DFT results

compound & space group & case & method & remark & result \\
\hline
BaLaNO & #29 & - & DFT-r2SCAN & - & spontaneous polarization 33.1 μC/cm²; upper limit of the energy barrier to polarisation reversal 7.7 meV atom⁻¹; polar well depth ΔE per atom (upper bound) 7.7 meV atom⁻¹; upper bound on the theoretical polarization switching field 2.5 MV/cm; total-energy difference E(nonpolar reference) − E(polar) 7.7 meV atom⁻¹ \\
BaIrRhB2 & I-4m2 & (100) surface, 5.8 Å film & DFT-r2SCAN & - & mean nearest-neighbor separation 2.248 angstrom; height difference between the highest and lowest nuclei in the film 4.639 angstrom; minimum atomic pair distance r$_{min}$ 1.978 angstrom \\
F$_6$Hg$_2$Mg$_2$S & #227 & - & DFT-HSE06 & - & computed min. direct gap 4.50 eV; computed fundamental gap including spin–orbit effects 4.19 eV; computed minimum direct band gap with spin-orbit coupling 4.29 eV \\
Cu5Sn2Te7 & C2 & - & r²SCAN+rVV10 & - & per-atom electron population of the occupied Cu(3d) states 9.8; occupied Cu 3d band centre relative to E$_F$ -2.50 eV; per-atom electron population of the occupied Sn(5s) states 1.5; occupied Sn 5s band centre relative to E$_F$ -8.09 eV; per-atom electron population of the occupied Sn(5p) states 2.2; per-atom electron population of the occupied Te(5s) states 1.8 \\
InVO4 & Cmcm & interstitial H, in the growth that favours it most & r²SCAN with HSE06 band edges & - & formation energy (E$_F$ = E$_g$/2) 0.03 eV \\
InLiS$_2$ & #166 & - & DFT-PBEsol & - & arithmetic mean of the Voigt and Reuss shear moduli 36.08 GPa; VRH-averaged elastic modulus E 88.49 GPa; C$_{11}$ 125.7 GPa; C$_{12}$ 35.93 GPa; C$_{13}$ 24.20 GPa \\
As$_2$O$_7$Zn$_2$ & #43 & neutral V$_{\mathrm{O}}$ & DFT-r2SCAN & - & change in total supercell magnetisation on introducing a vacancy 0.00 μ_B \\
film of VSi$_2$ on AlGaSb$_2$ (110) & - & - & r²SCAN with HSE06 band edges & this method failed a lab check: a barrier's change between two contacts on one III–V crystal; this method failed a lab check: a barrier's change between two nitrides or other such compounds on Si or Ge & n-type barrier height 0.227 eV; p-type barrier height 0.621 eV \\
HfMn$_2$O$_6$V$_2$ & #62 & - & r²SCAN+U & - & ρ 6.46 g/cm3; energy relative to competing phases 101 meV atom⁻¹ \\
Hf$_2$LaO$_{14}$Y$_3$Zr$_2$ & #12 & - & DFT-PBEsol & - & formation energy per atom -3.6 eV atom⁻¹ \\
S$_4$VZr(010) surface & #7 & thickness t = 12.0 Å & BLYP & doubtful: it includes the strain energy of another functional's geometry & surface formation energy 0.4 J m⁻² \\
Bi2Te3-type In$_2$Te$_3$ & #166 & uniaxially strained by +2.4% along [0001] & HSE06+D3(BJ) & without LO-TO splitting & highest-frequency Γ mode without LO–TO splitting 162 cm⁻¹ \\
BaScSe$_2$ & #166 & - & DFT-HSE06 & - & wavenumber of the lowest-lying optical phonon at the Brillouin zone centre (negative if imaginary) 104.5 cm⁻¹ \\
YbPdAu4 & F-43m & - & LDA (VWN) & doubtful & electronic DOS in a window of about ±0.2 eV centered on the Fermi energy 1.840 states/eV per atom \\
Ca$_4$K$_2$O$_{21}$Si$_8$ & #2 & - & DFT-r2SCAN & - & mean atoms-in-molecules (AIM) charge on K 0.88 e; mean atoms-in-molecules (AIM) charge on Ca 1.65 e; mean atoms-in-molecules (AIM) charge on Si 3.32 e; mean atoms-in-molecules (AIM) charge on O -1.67 e \\
Ti3SiC2 & P63/mmc & - & isotropic Eliashberg theory in r²SCAN & - & r2SCAN superconducting transition temperature from isotropic Eliashberg theory including any spin-orbit correction 0.4 K \\
SrTa4O10 & P1 & - & DFT-HSE06 & - & computed VBM–CBM gap 1.1 eV \\
B$_2$Cu$_2$Pt$_4$S$_{10}$Si & #53 & - & DFT-r2SCAN & - & phonon mean free path at which the normalized cumulative κ$_L$ reaches 0.5 (BTE with r2SCAN, T = 300 K) 143.3 nm; r2SCAN-BTE orientationally averaged lattice thermal conductivity at 300 K in the isotopically pure limit 13.70 W/m-K; four-phonon scattering rate of heat-carrying phonons normalized to their total rate at 300 K (Boltzmann equation, r2SCAN functional) 5.4 % \\
C$_{22}$H$_{36}$CuN$_6$O$_{12}$ & #2 & - & r²SCAN+rVV10 shifted to the HSE06 gap & - & principal refractive index at 589 nm (30° from a) 1.51; n at 589 nm along the indicatrix axis 27° from the crystallographic c axis 1.68; index of refraction at 40° to the b-axis for a wavelength of 589 nm 1.78 \\
BaFe2Al9 & P6/mmm & (0001) surface, ending in BaFe2Al3 over 6 Al & DFT-r2SCAN & - & electron work function 3.6 eV \\
OsSbSe & #14 & V$_{\mathrm{Os}}$ & r²SCAN with HSE06 band edges & further charges may be stable & free-to-bound emission linewidth at 300 K (electron capture in charge state 0) 0.19 eV \\
Al3Sc(111) on LiYF4(101) (scheelite structure) & - & - & r²SCAN+rVV10 & this method failed a lab check: a work of adhesion's change between two substrates & interfacial work of separation 0.55 J m⁻²; work of adhesion (limited to the metal's work of cohesion) 0.55 J m⁻²; contact angle 129 ° \\
Ra$_3$Se$_2$Te & #164 & - & DFT-HSE06 & - & computed VBM–CBM gap 2.7 eV \\
La$_3$S$_6$Sb(010) surface & #36 & Sb termination above 2 S, S and 3 La, from the bulk band edges & DFT-HSE06 & - & VBM depth below vacuum 5.7 eV \\